Calculated properties

Ca<sub>16</sub>N<sub>7</sub>O<sub>41</sub>Ta<sub>7</sub>Zr<sub>9</sub> (space group P1), gap: own, wavelength: 365, pitch: 164, height: 292
functional: r²SCAN, with independent particles
real part of the film's complex refractive index at 365 nm: 2.61
imaginary part of the film's refractive index at 365 nm: 0.22

N<sub>2</sub>O<sub>3</sub>Ti<sub>3</sub> (space group Cmcm), gap: own, wavelength: 365, period: 100, width: 30, height: 150
functional: r²SCAN+U, with independent particles
real part of the film's complex refractive index at 365 nm: 3.58
imaginary part of the film's refractive index at 365 nm: 1.00